First-principles data

| compound | space group | theory | unit-cell volume [Å³] | number of formula units Z |
|---|---|---|---|---|
| Ga1 Hf1 Ni4 | Cmmm | LDA | 148.1 | 2 |